First-principles data

| Compound | Symmetry | Theory | Density of states at the Fermi energy [per eV per atom] |
|---|---|---|---|
| MgZn4Ga2 | P-1 | r2SCAN | 0.24 |